Simulation summary

| Compound | Space group | Functional | Result |
|---|---|---|---|
| zirconium oxide phosphate | Cmce | r²SCAN | 11 component of the elastic stiffness tensor in Voigt notation 275 GPa; 12 component of the elastic stiffness tensor in Voigt notation 61.0 GPa; 13 component of the elastic stiffness tensor in Voigt notation 74.6 GPa; 22 component of the elastic stiffness tensor in Voigt notation 302 GPa; 23 component of the elastic stiffness tensor in Voigt notation 160 GPa; 33 component of the elastic stiffness tensor in Voigt notation 301 GPa |
| Sr2TmRuO6 | P21/c | r²SCAN | 11 component of the elastic stiffness tensor in Voigt notation 248 GPa; 12 component of the elastic stiffness tensor in Voigt notation 131 GPa; 13 component of the elastic stiffness tensor in Voigt notation 99.0 GPa; 22 component of the elastic stiffness tensor in Voigt notation 249 GPa; 23 component of the elastic stiffness tensor in Voigt notation 81.3 GPa; 33 component of the elastic stiffness tensor in Voigt notation 294 GPa |
| NbVSi | Pnma | r²SCAN | 11 component of the elastic stiffness tensor in Voigt notation 364 GPa; 12 component of the elastic stiffness tensor in Voigt notation 177 GPa; 13 component of the elastic stiffness tensor in Voigt notation 102 GPa; 22 component of the elastic stiffness tensor in Voigt notation 293 GPa; 23 component of the elastic stiffness tensor in Voigt notation 126 GPa; 33 component of the elastic stiffness tensor in Voigt notation 403 GPa |
| Sr3CuRhO6 | C2/c | r²SCAN | 11 component of the elastic stiffness tensor in Voigt notation 169 GPa; 12 component of the elastic stiffness tensor in Voigt notation 78.6 GPa; 13 component of the elastic stiffness tensor in Voigt notation 78.5 GPa; 22 component of the elastic stiffness tensor in Voigt notation 171 GPa; 23 component of the elastic stiffness tensor in Voigt notation 61.3 GPa; 33 component of the elastic stiffness tensor in Voigt notation 208 GPa |
| intermetallic Co2Ni6Rh | C2/m | r²SCAN | 11 component of the elastic stiffness tensor in Voigt notation 349 GPa; 12 component of the elastic stiffness tensor in Voigt notation 181 GPa; 13 component of the elastic stiffness tensor in Voigt notation 122 GPa; 22 component of the elastic stiffness tensor in Voigt notation 289 GPa; 23 component of the elastic stiffness tensor in Voigt notation 206 GPa; 33 component of the elastic stiffness tensor in Voigt notation 336 GPa |
| BaTe3O8 | C2/c | r²SCAN | 46 component of the elastic stiffness tensor in Voigt notation 2.3 GPa |
| intermetallic Ca2Pt4CuAl3 | P-4m2 | r²SCAN | 11 component of the elastic stiffness tensor in Voigt notation 154 GPa; 12 component of the elastic stiffness tensor in Voigt notation 91.6 GPa; 13 component of the elastic stiffness tensor in Voigt notation 106 GPa; 33 component of the elastic stiffness tensor in Voigt notation 169 GPa; 44 component of the elastic stiffness tensor in Voigt notation 40.9 GPa; 66 component of the elastic stiffness tensor in Voigt notation 51.4 GPa |
| Ti2VSbN | Cmcm | r²SCAN | 11 component of the elastic stiffness tensor in Voigt notation 246 GPa; 12 component of the elastic stiffness tensor in Voigt notation 93.4 GPa; 13 component of the elastic stiffness tensor in Voigt notation 89.2 GPa; 22 component of the elastic stiffness tensor in Voigt notation 181 GPa; 23 component of the elastic stiffness tensor in Voigt notation 121 GPa; 33 component of the elastic stiffness tensor in Voigt notation 269 GPa |